{"compound": "Pd3Pt", "space_group": "No. 65", "method": "r²SCAN", "log moment slope with log volume": 2.46}
{"compound": "Sr7V4Te12O41", "space_group": "No. 2", "system": "Sb at the Te position", "method": "r2SCAN, against HSE06's band edges", "defect's donor level, below the conduction-band bottom [eV]": 2.22, "defect's deepest level, from the nearer band edge [eV]": 1.77, "dopant acceptor level above the valence-band top [eV]": 1.77}